| Formula | Symmetry | Method | Remark | Result |
|---|---|---|---|---|
| rock-salt LiI | - | SevenNet-l3i5 (machine-learned potential) | - | unit cell volume 218.3 Å³; number of atoms in the cell 8; volume per atom 27.28 Å³ |
| NaCl-type BaO | - | r²SCAN+D3(BJ) | - | unit cell volume 168.4 Å³; number of atoms in the cell 8; volume per atom 21.05 Å³ |
| Al7NP6 | R3m | MACE-MPA-0 (machine-learned potential) | - | unit cell volume (hexagonal axes) 808.4 Å³; number of formula units Z 3 |
| Pd3Ga | Pnma | PBE | - | unit cell volume 243.2 Å³; number of atoms in the cell 16 |
| Sr4Sn3O10 | I4/mmm | r²SCAN | - | unit cell volume 475.0 Å³; number of atoms in the cell 34 |
| Zn8Al | I4/mmm | r²SCAN | - | unit cell volume 269.8 Å³; number of formula units Z 2 |
| GeZrO4 | P4/mmm | SevenNet-l3i5 (machine-learned potential) | - | unit cell volume (6 atoms) 63.04 Å³ |
| TiV3 | P4/mmm | r²SCAN | - | unit cell volume (Z = 1) 56.70 Å³; volume per atom 14.18 Å³ |
| Sr2TiMnO6 | Fm-3m | PBEsol | not the ground state | unit cell volume (40 atoms) 449.3 Å³ |
| TiSiC2 | P6_3mc | PBEsol | - | unit cell volume 92.60 Å³; number of atoms in the cell 8 |
| Hf2MoPt | P4/mmm | HSE06 | - | unit cell volume 72.30 Å³; number of atoms in the cell 4 |
| pyrite-type SiP2 | Pa-3 | MACE-MPA-0 (machine-learned potential) | - | unit cell volume (Z = 4) 189.8 Å³; volume per atom 15.81 Å³ |
| TiNb | Pm-3m | r²SCAN | - | unit cell volume 35.42 Å³; number of atoms in the cell 2; volume per atom 17.71 Å³ |
| La4Cu3Ge | Pmm2 | HSE06 | - | unit cell volume (Z = 1) 208.4 Å³ |
| Sr2Ag2CTe | P-6m2 | PBE | - | unit cell volume (6 atoms) 152.8 Å³; volume per atom 25.47 Å³ |
| HoMoO4Cl | C2/m | r²SCAN+rVV10 | - | unit cell volume 469.3 Å³; number of atoms in the cell 28; volume per atom 16.76 Å³ |
| CdTe | - | PBEsol | - | unit cell volume 274.3 Å³; number of formula units Z 4 |
| Cd4SSeTe2 | R3m | PET-OMat-S (machine-learned potential) | - | unit cell volume (hexagonal axes, 24 atoms) 768.3 Å³; volume per atom 32.01 Å³ |
| HfSe3 | Cmcm | r²SCAN+D3(BJ) | - | unit cell volume 381.2 Å³; number of formula units Z 4; volume per atom 23.83 Å³ |
| PbO | Fm-3m | r²SCAN | - | unit cell volume 141.9 Å³; number of atoms in the cell 8; volume per atom 17.73 Å³ |
| Li3SiF7 | Cm | PBEsol | - | unit cell volume (Z = 2) 267.1 Å³ |
| Cd3Zn2TeSe4 | Imm2 | r²SCAN+rVV10 | - | unit cell volume (20 atoms) 536.8 Å³; volume per atom 26.84 Å³ |
| RbFe2SnBr8 | P1 | r²SCAN+U+rVV10 | - | unit cell volume 402.7 Å³; number of formula units Z 1 |
| TiGaAl | I4_1/amd | PBEsol | - | unit cell volume 368.8 Å³; number of atoms in the cell 24; volume per atom 15.37 Å³ |